Pu2TlKBr8 in P2/m, monoclinic
functional: r2SCAN+rVV10
magnetic moment: 0.00 μB per formula unit

AlAuMn2 in Fm-3m, cubic
functional: r²SCAN
net moment per formula unit: 0.00 μB

Co3GeTe2 in P63/mmc, hexagonal
functional: r2SCAN+rVV10
remark: another spin order may be lower
magnetic moment: 1.59 μB per formula unit

Na7O2Br3 in I4/mmm, tetragonal
functional: r²SCAN
net moment per formula unit: 0.00 μB

CdCu2SiP4 in Pc, monoclinic
functional: r²SCAN
net magnetic moment: 0.00 μB per formula unit

Er3GaO in Pm-3m
functional: sX-LDA
remark: another spin order may be lower
net magnetic moment: 10.03 μB per formula unit

N2H8K3Al4TaF22 in P1, triclinic
functional: HSE
net magnetic moment: 0.00 μB/formula unit

MoHgTe2 in P-6m2, hexagonal
functional: r2SCAN+rVV10
total spin moment per formula unit: 0.00 μB